r²SCAN shifted to the HSE06 gap predicts that Rb2(PF6)F2 (space group C2/m) has a refractive index at long wavelengths of 1.37, an electronic permittivity of 1.88, a refractive index at 589 nm of 1.38, a birefringence at long wavelengths of 0.131, a birefringence at 589 nm of 0.154 and a Abbe number of 43.
r²SCAN+rVV10 shifted to the HSE06 gap predicts that VNiK₂S₄ (space group Fddd, #70) has a refractive index at long wavelengths of 2.40, an electronic permittivity of 5.74, a refractive index at 589 nm of 2.30, a birefringence at long wavelengths of 0.382, a birefringence at 589 nm of 1.508 and an onset of direct absorption at 1 per μm of 2.03 eV.
r²SCAN+rVV10 shifted to the HSE06 gap predicts that SnSHI (space group C2/m, #12) has a refractive index at long wavelengths of 2.63, an electronic permittivity of 6.91, a refractive index at 589 nm of 2.93, a birefringence at long wavelengths of 0.195, a birefringence at 589 nm of 0.316 and an onset of direct absorption at 1 per μm of 2.33 eV.
r²SCAN+U shifted to the HSE06 gap predicts that NaV3O6 (space group P-1) has a refractive index at long wavelengths of 2.53, an electronic permittivity of 6.39, a refractive index at 589 nm of 2.58, a birefringence at long wavelengths of 0.420, a birefringence at 589 nm of 0.304 and an onset of direct absorption at 1 per μm of 1.72 eV.